orthorhombic LaTiO3 / r2SCAN+rVV10 / unit cell volume (20 atoms) 246.2 Å³